| Crystal | Symmetry | Case | Theory | Remark | Result |
|---|---|---|---|---|---|
| monoclinic Y4NiTe2Se | P2/m, No. 10 | - | r2SCAN+rVV10 | metallic, and in good metals electrons carry most of the heat | ratio of bulk modulus to shear modulus 1.84; speed of sound (longitudinal) 4.40 km s⁻¹; sound velocity vT (shear mode) 2.47 km s⁻¹; average sound velocity 2.75 km s⁻¹; Debye temp. 276 K; minimum lattice thermal conductivity 0.59 W m⁻¹ K⁻¹ |
| rhombohedral W2Co3Cu | R-3m, No. 166 | at the lattice parameters of Nb2Co3Cu | PBEsol | - | lowest optical-branch frequency at the BZ center (negative for an imaginary mode) -45.32 cm-1 |
| tetragonal Zr2Pt2InSb | I-42d, No. 122 | - | r²SCAN | - | G 65.5 GPa; modulus of elasticity 170 GPa; Poisson ratio 0.30; density 10.3 g/cm3; bulk modulus −V(∂P/∂V) 142 GPa; elastic anisotropy (universal index) 0.07 |
| rhombohedral P2TeS6 | R3, No. 146 | - | r2SCAN+rVV10 and r2SCAN | signs depend on the cell's orientation | piezoelectric charge coefficient d11 -4.0 pC/N; piezoelectric charge coefficient d14 98.1 pC/N; piezoelectric charge coefficient d15 -33.9 pC/N; piezoelectric charge coefficient d22 46.6 pC/N; piezoelectric charge coefficient d31 0.2 pC/N; piezoelectric charge coefficient d33 -2.6 pC/N |